Computed values

At the PET-OMat-S (machine-learned potential) level, Mg5CdO6 [P2/m] shows a mean lattice thermal conductivity at 300 K of 6.871 W/(m K) and a mean lattice thermal conductivity at 300 K with a single isotope of each element of 7.037 W/(m K). According to PET-OMAD-S+D3(BJ) (machine-learned potential), BeTe [F-43m] has a mean lattice thermal conductivity at 300 K of 100.9 W/(m K) and a mean lattice thermal conductivity at 300 K with a single isotope of each element of 184.2 W/(m K). According to PET-MAD-S 1.6+D3(BJ) (machine-learned potential), InAlP2 [P3m1] (biaxially strained by -1.5% in the (0001) plane) has a mean lattice thermal conductivity at 300 K of 38.68 W/(m K), a lattice thermal conductivity across the c axis at 300 K of 44.53 W/(m K), a lattice thermal conductivity along the c axis at 300 K of 26.99 W/(m K) and a mean lattice thermal conductivity at 300 K with a single isotope of each element of 38.83 W/(m K). At the PBEsol level, La2O2Te [I4/mmm] shows a mean lattice thermal conductivity at 300 K of 8.496 W/(m K), a lattice thermal conductivity across the c axis at 300 K of 10.48 W/(m K), a lattice thermal conductivity along the c axis at 300 K of 4.529 W/(m K) and a mean lattice thermal conductivity at 300 K with a single isotope of each element of 8.752 W/(m K). At the PBEsol level, Hf2SiGeO8 [I-4m2] shows a mean lattice thermal conductivity at 300 K of 12.51 W/(m K), a lattice thermal conductivity across the c axis at 300 K of 12.42 W/(m K), a lattice thermal conductivity along the c axis at 300 K of 12.68 W/(m K) and a mean lattice thermal conductivity at 300 K with a single isotope of each element of 12.58 W/(m K). According to PET-MAD-S 1.6 (machine-learned potential), AlGaSb2 [R3m] (2 + 2 superlattice) has a mean lattice thermal conductivity at 300 K of 34.70 W/(m K), a lattice thermal conductivity across the c axis at 300 K of 37.77 W/(m K), a lattice thermal conductivity along the c axis at 300 K of 28.57 W/(m K) and a mean lattice thermal conductivity at 300 K with a single isotope of each element of 35.27 W/(m K).